## orthorhombic Ag₂Cs₄AsP (Amm2, No. 38)
r2SCAN+rVV10 results
energy separation ΔE to the next valence band: 0.48 eV

## monoclinic U₂CeK₃Se₆ (C2/m, No. 12)
HSE06 hybrid DFT results
calculated bandgap: 1.02 eV